compound & symmetry & system & measured & method & remark & result \\
\hline
LaZnSi2 & P21/m & - & - & DFT (PBEsol) & - & near-Fermi-level density of states (DOS, window half-width ≈ 0.2 eV) 0.361 states/eV per atom \\
Pt2CuAl & Fm-3m & - & - & DFT (LDA) & - & near-Fermi-level density of states (DOS, window half-width ≈ 0.2 eV) 0.448 states/eV per atom; Fermi-surface average of v$_F$ 6.352 10⁵ m/s; structural energy difference relative to the P4/mmm form 52.88 meV per atom \\
orthorhombic Sc$_2$ZrGa & Pmm2 & - & - & hybrid DFT (HSE06) & - & near-Fermi-level density of states (DOS, window half-width ≈ 0.2 eV) 0.519 states/eV per atom; Fermi-surface average of v$_F$ 3.374 10⁵ m/s \\
tetragonal MgAlIn$_2$ & I$\bar{4}$m2 & biaxially strained by +3% in the (001) plane & - & hybrid DFT (HSE06) & doubtful: the k-mesh, or the interpolation on it, may be too coarse & near-Fermi-level density of states (DOS, window half-width ≈ 0.2 eV) 0.388 states/eV per atom; Fermi-surface average of v$_F$ 12.47 10⁵ m/s \\
tetragonal Pb$_2$GeSiP$_4$ & I$\bar{4}$ & at the lattice parameters of Hg$_2$GeSiP$_4$ & - & optB88-vdW & - & near-Fermi-level density of states (DOS, window half-width ≈ 0.2 eV) 0.261 states/eV per atom \\
orthorhombic FeNi$_3$B$_4$ & Pmm2 & - & - & DFT (LDA) & - & near-Fermi-level density of states (DOS, window half-width ≈ 0.2 eV) 0.442 states/eV per atom; degree of spin polarisation around E$_F$ -16.52 %; largest local spin magnetic moment μ$_{spin}$ 0.753 μ_B \\
trigonal In$_3$As$_2$Sb & P$\bar{3}$m1 & - & - & DFT (LDA) & - & near-Fermi-level density of states (DOS, window half-width ≈ 0.2 eV) 0.497 states/eV per atom \\
orthorhombic Ga$_3$AlPBi$_3$ & Pmm2 & at the lattice parameters of Ga$_3$AlPSb$_3$ & - & DFT (PBEsol) & - & near-Fermi-level density of states (DOS, window half-width ≈ 0.2 eV) 0.064 states/eV per atom \\
orthorhombic HfTaB$_4$ & Pmmm & at the lattice parameters of HfZrB$_4$ & - & hybrid DFT (HSE06) & - & near-Fermi-level density of states (DOS, window half-width ≈ 0.2 eV) 0.208 states/eV per atom \\
monoclinic AlW$_5$ & C2/m & - & - & vdW-DF3-opt2 & - & near-Fermi-level density of states (DOS, window half-width ≈ 0.2 eV) 0.530 states/eV per atom \\
tetragonal ZrNi$_2$Cu & P4/mmm & at the lattice parameters of TiNi$_2$Cu & - & DFT (PBEsol) & - & near-Fermi-level density of states (DOS, window half-width ≈ 0.2 eV) 0.368 states/eV per atom; Fermi-surface average of v$_F$ 4.165 10⁵ m/s; Drude plasma energy ħω_p averaged over directions 4.113 eV; in-plane Drude plasma frequency 4.533 eV; ω$_p$ ∥ c 3.110 eV; bulk resistivity × MFP, directional mean 14.96 10⁻¹⁶ Ω m² \\
Zr4RuRh & P4/mmm & (110) surface, 4.6 Å film & - & hybrid DFT (HSE06) & - & near-Fermi-level density of states (DOS, window half-width ≈ 0.2 eV) 0.828 states/eV per atom \\
rhombohedral Sc$_4$AgNi$_2$Zn & R$\bar{3}$m & - & - & BLYP & - & near-Fermi-level density of states (DOS, window half-width ≈ 0.2 eV) 0.777 states/eV per atom \\
monoclinic La$_2$AgAuIn$_2$Ga$_4$ & C2 & biaxially strained by -0.8% in the (001) plane & - & vdW-DF-C09 & - & near-Fermi-level density of states (DOS, window half-width ≈ 0.2 eV) 0.317 states/eV per atom \\
trigonal SrMgZn$_2$Ga$_2$ & P$\bar{3}$m1 & - & - & DFT (LDA) & - & near-Fermi-level density of states (DOS, window half-width ≈ 0.2 eV) 0.394 states/eV per atom \\
tetragonal Ta$_2$V$_2$GeSi & P4mm & - & - & WC & - & near-Fermi-level density of states (DOS, window half-width ≈ 0.2 eV) 0.555 states/eV per atom \\
tetragonal GdCoAl$_5$ & P4/mmm & - & - & PBEsol+U+SOC & - & near-Fermi-level density of states (DOS, window half-width ≈ 0.2 eV) 0.272 states/eV per atom; largest local spin magnetic moment μ$_{spin}$ 6.870 μ_B; maximum absolute site-resolved orbital moment m$_{orb}$ 0.003 μ_B \\
indium(I) oxide & - & two-dimensional crystal, 180°-twisted bilayer, In-on-In stacking & - & r²SCAN+D4 & - & near-Fermi-level density of states (DOS, window half-width ≈ 0.2 eV) 0.114 states/eV per atom \\
orthorhombic IrCo$_2$PtSi$_4$ & Pmmm & - & - & revTPSS & - & near-Fermi-level density of states (DOS, window half-width ≈ 0.2 eV) 0.440 states/eV per atom; degree of spin polarisation around E$_F$ 9.85 %; largest local spin magnetic moment μ$_{spin}$ 0.602 μ_B \\
1T-manganese diselenide & - & under biaxial strain of +2.25% in the (0001) plane, other dimensions fixed & unstrained MnSe2 (cubic, Pa-3): ordered moment 5 μB (for Mn, 4.2 K) & optB86b-vdW & - & near-Fermi-level density of states (DOS, window half-width ≈ 0.2 eV) 0.590 states/eV per atom; Fermi-surface average of v$_F$ 2.630 10⁵ m/s; degree of spin polarisation around E$_F$ -23.76 %; largest local spin magnetic moment μ$_{spin}$ 2.931 μ_B; strain energy E$_s$ 5.660 meV per atom; mean in-plane stress (negative in compression) 1.972 GPa \\
hexagonal Pd$_2$Cu$_3$In$_3$ & P$\bar{6}$2m & - & - & SOGGA11 & - & near-Fermi-level density of states (DOS, window half-width ≈ 0.2 eV) 0.237 states/eV per atom \\
rhombohedral NbMo$_4$ & R$\bar{3}$m & - & - & WC & - & near-Fermi-level density of states (DOS, window half-width ≈ 0.2 eV) 0.522 states/eV per atom \\
BaInTe2F & P4/mmm & - & - & TASK & - & near-Fermi-level density of states (DOS, window half-width ≈ 0.2 eV) 0.232 states/eV per atom \\
(001) orthorhombic VW$_2$Si$_6$ surface & C222 & d$_{slab}$ = 12.9 Å & - & hybrid DFT (HSE06) & - & near-Fermi-level density of states (DOS, window half-width ≈ 0.2 eV) 0.293 states/eV per atom \\
tetragonal HfRu$_2$Ga & P4/mmm & - & - & mBEEF & - & near-Fermi-level density of states (DOS, window half-width ≈ 0.2 eV) 0.489 states/eV per atom; Fermi-surface average of v$_F$ 4.903 10⁵ m/s \\
Pd7Au5 & C2/m & (100) surface, 12.8 Å film & - & DFT (PBEsol) & - & near-Fermi-level density of states (DOS, window half-width ≈ 0.2 eV) 1.308 states/eV per atom \\
cubic Pt$_2$Au & Fd$\bar{3}$m & - & - & r²SCAN-L & doubtful & near-Fermi-level density of states (DOS, window half-width ≈ 0.2 eV) 0.484 states/eV per atom \\
Sr$_2$Pd$_2$Bi$_3$ & - & thin (100)-oriented layer, ca. 11 Å thick, in the ordered crystal's own setting & - & DFT (PBEsol) & - & near-Fermi-level density of states (DOS, window half-width ≈ 0.2 eV) 0.319 states/eV per atom \\
tetragonal NbMoPt$_6$ & P4/mmm & biaxially strained by -1% in the (001) plane & - & LDA (VWN) & - & near-Fermi-level density of states (DOS, window half-width ≈ 0.2 eV) 1.377 states/eV per atom; degree of spin polarisation around E$_F$ 6.97 %; largest local spin magnetic moment μ$_{spin}$ 0.549 μ_B \\
(100) orthorhombic KAu$_3$Sn$_3$ surface & Pmmn & d$_{slab}$ = 7.0 Å & - & vdW-DF-C09 & doubtful: the k-mesh, or the interpolation on it, may be too coarse & near-Fermi-level density of states (DOS, window half-width ≈ 0.2 eV) 0.346 states/eV per atom \\
tetragonal Ba$_2$GaO$_4$ & I4/mmm & - & - & hybrid DFT (HSE06) & - & near-Fermi-level density of states (DOS, window half-width ≈ 0.2 eV) 0.713 states/eV per atom \\
monoclinic Y$_2$Mo$_2$Ge$_2$C & C2/m & - & - & DFT (LDA) & - & near-Fermi-level density of states (DOS, window half-width ≈ 0.2 eV) 0.293 states/eV per atom \\